First-principles data

[r2SCAN+SOC] orthorhombic WP2(100), 6.3 Å thin film (remark: doubtful: it includes the strain energy of another functional's geometry): E_surf = 2.5 J/m²
[r2SCAN] 2H-CuAlO2 [P63/mmc], (10-11) surface, ending in half a plane of Al over O: E_surf = 1.8 J/m²
[HSE06] RuPtP(110) [F-43m, cubic], 11.8 Å thin film (remark: doubtful: it includes the strain energy of another functional's geometry): E_surf = 1.8 J/m²
[r2SCAN] LuPt2B(11-20) [P6_222, hexagonal]: E_surf = 1.8 J/m²